r²SCAN+U predicts that La<sub>2</sub>MgWO<sub>6</sub> (P-1, #2) has a ΔE to next VB (same spin) of 0.02 eV.
r2SCAN meta-GGA gives CaIrO4 (Pc) a ΔE to next VB (same spin) of 0.09 eV.
r²SCAN+U gives Ca<sub>2</sub>MnO<sub>4</sub> (dicalcium manganate) (Cmce, #64) a ΔE to next VB (same spin) of 0.03 eV.
r2SCAN meta-GGA gives Cu9O2(SeO3)4Cl6 (C2/m) a ΔE to next VB (same spin) of 0.01 eV.
r2SCAN meta-GGA gives Ca2InRuO6 (C2/m) a ΔE to next VB (same spin) of 0.27 eV.
r²SCAN+U gives perovskite TlCrO<sub>3</sub> a ΔE to next VB (same spin) of 0.04 eV.
r2SCAN meta-GGA gives TlCoNbSe<sub>3</sub> (P2<sub>1</sub>/m, #11) a ΔE to next VB (same spin) of 0.00 eV.
r²SCAN+U predicts that Ca2VWO6 (I4/m) has a ΔE to next VB (same spin) of 0.01 eV.
r²SCAN+U+rVV10 predicts that KHgMnCl<sub>5</sub> (C2/c, #15) has a ΔE to next VB (same spin) of 0.06 eV.
r²SCAN+rVV10 predicts that C<sub>32</sub>H<sub>32</sub>CuN<sub>2</sub>O<sub>10</sub> (P-1, #2) has a ΔE to next VB (same spin) of 0.77 eV and an energy distance to the opposite-spin VBM of 0.57 eV.
r²SCAN+U predicts that NaLiMn2F6 (R3) has a ΔE to next VB (same spin) of 0.00 eV and an energy distance to the opposite-spin VBM of 0.13 eV.
r²SCAN+U predicts that NiSO<sub>4</sub> (nickelous sulfate) (Pmn2<sub>1</sub>, #31) has a ΔE to next VB (same spin) of 0.00 eV.